Simulation summary

When Zn3Zr5 in P6_3/mcm is calculated with DFT (r2SCAN), the unit cell volume (16 atoms) is 315.8 Å³.

When Nb3Te4 in P6_3/m is calculated with DFT (PBEsol), the conventional cell volume is 353.6 Å³ and the number of atoms in the cell is 14.

When Ba3SiF2 in Immm is calculated with DFT (PBEsol), the unit cell volume is 324.0 Å³ and the number of atoms in the cell is 12.

We ran DFT (PBEsol) on CrRbSe2 in I-4m2 and found that its conventional cell volume is 215.7 Å³, its number of atoms in the cell is 8 and its volume per atom is 26.96 Å³.